Compound & Space group & Method & Result \\
\hline
Li$_{2}$AlTeI$_{3}$ & Cm, No. 8 & r2SCAN+rVV10 & unit cell volume (Z = 2) 474.5 Å³ \\
Zr2MoIn & P4/mmm & r2SCAN & unit cell volume 81.80 Å³; number of atoms in the cell 4 \\
Zr$_{2}$AuZn & Cmmm, No. 65 & HSE03 & unit cell volume 153.0 Å³; number of atoms in the cell 8 \\
Sn$_{2}$Cd$_{3}$Te$_{5}$ & R-3m, No. 166 & PET-OMat-S (machine-learned potential) & unit cell volume (hexagonal axes) 910.8 Å³; number of formula units Z 3 \\
Pd$_{3}$HgO$_{6}$ & Cmmm, No. 65 & r2SCAN & unit cell volume (Z = 2) 233.6 Å³ \\
K$_{2}$InBiCl$_{6}$ & R3, No. 146 & PBEsol & unit cell volume (hexagonal axes, 30 atoms) 991.9 Å³ \\
MgZnHgTe$_{3}$ & C222, No. 21 & PET-MAD-S 1.6 (machine-learned potential) & unit cell volume 778.4 Å³; number of atoms in the cell 24; volume per atom 32.43 Å³ \\
Sr2AlNbO6 & Fm-3m & r2SCANh & unit cell volume (Z = 4) 468.8 Å³; volume per atom 11.72 Å³ \\